Computed values

Compound; Space group; Case; Theory; Result
CePd₂Sn₂; P2₁/m; V(Ce)×, Ce-rich; r²SCAN; "formation energy before geometry optimization 4.01 eV; change in total magnetic moment 1.1 μ_B"
lithium nickel phosphate (LiNiPO₄); Pnma; -; r2SCAN+D3; ΔH_f -2.20 eV/atom
Mo2Te3Se; P3m1; -; r2SCAN+rVV10; "vibrational free energy F_vib at T = 50 K 31 meV per atom; vibrational free energy F_vib at T = 100 K 27 meV per atom; vibrational free energy F_vib at T = 200 K 8 meV per atom; vibrational free energy F_vib at T = 298 K -22 meV per atom; vibrational free energy F_vib at T = 600 K -156 meV per atom; vibrational free energy F_vib at T = 1000 K -394 meV per atom"
barium calcium tungsten oxide (Ba₂CaWO₆); I4/m; -; r²SCAN; "magnitude of C_Q(Ca) 0.052 MHz; frequency of the uppermost Ca NQR line 0.011 MHz; principal EFG component V_zz at the W site 0.53 ×10²¹ V/m²; EFG asymmetry (W) 0.00"
NbVRh₆; P6̄m2; -; r²SCAN; "density of states within about 0.2 eV of the Fermi energy 0.625 states/eV per atom; Voigt–Reuss–Hill shear modulus 137.6 GPa; VRH-averaged elastic modulus E 353.6 GPa; second-order elastic constant C11 471.9 GPa; second-order elastic constant C12 172.8 GPa; second-order elastic constant C13 165.2 GPa"
CuIn₂; Fm3̄m; -; PET-OMAD-S (machine-learned potential); "polycrystalline P-wave velocity 3.571 km s⁻¹; polycrystalline transverse sound velocity 1.817 km s⁻¹; elastic Debye temperature θ_D 222.1 K"
Cu₂CdGeTeS₃; Cm; Pm(Cd), under the most favorable growth conditions for the defect; r2SCAN with HSE06 band edges; "defect formation energy ΔH_D,q (q = +1, E_F = E_V) 0.71 eV; defect formation energy ΔH_D,q (q = 0, E_F = E_V) 1.90 eV; defect formation energy ΔH_D,q (q = -1, E_F = E_V) 3.27 eV"
KTl₂MgF₅; Immm; -; HSE06; "calculated smallest direct gap 4.57 eV; calculated band gap with SOC 4.27 eV; calculated minimum vertical band gap in the presence of SOC 4.42 eV"